crystal & space group & functional & result \\
\hline
Li$_2$Mo$_3$Ir$_{15}$ & R$\bar{3}$m & DFT-PBEsol & atomic volume 13.9 A^3/atom \\
CsCl-type ZrOs & - & DFT-PBE & theoretical density 13.22 g/cc; E$_{hull}$ (compound itself excluded from the hull) -168 meV atom⁻¹; E$_{coh}$ 7.85 eV/atom; DOS(E$_F$) 0.21 per eV per atom \\